- NiFe2ZnN (P4/mmm): N12 cell volume 51.52 Å³, number of atoms in the cell 5